Computed values

crystal, symmetry, functional, lowest optical phonon at the zone centre (negative if imaginary) [cm⁻¹]
Ti2RuC, P63/mmc, PET-OMat-S (machine-learned potential), 46.27
ordered LiCaBr0.5Cl2.5, P1, HSE06, 47.20